DFT results

At the GGA-PBE level, wurtzite BeSe (space group P63mc) shows a unit-cell volume of 69.75 Å³, a number of atoms in the cell of 4 and a volume per atom of 17.44 Å³.
At the r2SCAN+rVV10 level, Cs6SI2Cl2 (space group #12) shows a unit-cell volume (Z = 2) of 1161 Å³ and a volume per atom of 52.76 Å³.
According to r2SCAN+rVV10, K2HgSnTe4 (space group #121) has a unit-cell volume (Z = 2) of 540.0 Å³.
According to PBE+U, Ho4Gd8Fe2Hg3 (space group #139) has a unit-cell volume (34 atoms) of 937.4 Å³ and a volume per atom of 27.57 Å³.
At the GGA-PBEsol level, TiCu2Al (space group #99) shows a unit-cell volume of 53.67 Å³, a number of atoms in the cell of 4 and a volume per atom of 13.42 Å³.
According to GGA-PBEsol, 2H-CuGaO2 has a unit-cell volume (Z = 2) of 87.53 Å³.
At the r²SCAN level, LiTl2AlF6 (space group #123) shows a unit-cell volume of 140.0 Å³ and a number of formula units Z of 1.
According to GGA-PBEsol, BeCuGaTe3 (space group #8) has a unit-cell volume of 300.9 Å³, a number of formula units Z of 2 and a volume per atom of 25.08 Å³.
At the PET-OMat-S (machine-learned potential) level, SiGe5 (space group #4) shows a unit-cell volume (12 atoms) of 252.5 Å³.
At the GGA-PBEsol level, CaNi2As2 (space group #129) shows a unit-cell volume (Z = 2) of 159.2 Å³.
According to r2SCANh, Li3TlO2 (space group #129) has a unit-cell volume of 137.4 Å³ and a number of atoms in the cell of 12.
At the rVV10 level, Ag2TcI6 (space group #148) shows a unit-cell volume (hexagonal axes) of 878.4 Å³ and a number of atoms in the cell of 27.
At the HSE level, LiIrGe2O6 (space group #146) shows a unit-cell volume (hexagonal axes, Z = 3) of 285.8 Å³ and a volume per atom of 9.528 Å³.
According to r²SCAN, Ba3YInSb4 (space group #62) has a unit-cell volume of 1379 Å³ and a number of formula units Z of 4.
According to r2SCAN+D3, Cs3O (space group #193) has a unit-cell volume (8 atoms) of 494.6 Å³.
According to SevenNet-l3i5 (machine-learned potential), ZnGeN2 (space group #156) has a unit-cell volume of 47.88 Å³ and a number of formula units Z of 1.
According to GGA-PBEsol, Zr4P3Te (space group #187) has a unit-cell volume of 155.2 Å³, a number of formula units Z of 1 and a volume per atom of 19.40 Å³.
At the PET-OMat-S (machine-learned potential) level, MnFe5Pd2 (space group #139) shows a unit-cell volume of 208.4 Å³ and a number of atoms in the cell of 16.
At the PET-MAD (a learned potential that was trained on r2SCAN), at its own relaxed structure and not DFT's level, NaCl-type LaS shows a unit-cell volume (8 atoms) of 204.8 Å³.
According to r2SCAN+D4, AsPSe3 (space group P21/c) has a unit-cell volume of 525.2 Å³ and a number of atoms in the cell of 20.
According to GGA-PBEsol, Li4NiPtSe4 (space group #8) has a unit-cell volume (20 atoms) of 352.4 Å³.
According to PET-OMat-S+D3(BJ) (machine-learned potential), Sc2CI2 (space group P-3m1) has a unit-cell volume of 112.9 Å³ and a number of formula units Z of 1.
At the GGA-PBEsol level, MgCl2 (space group #136) shows a unit-cell volume (Z = 2) of 129.6 Å³.
According to r²SCAN, NbZr3C2Ge2 (space group Cmm2) has a unit-cell volume of 324.1 Å³, a number of atoms in the cell of 16 and a volume per atom of 20.26 Å³.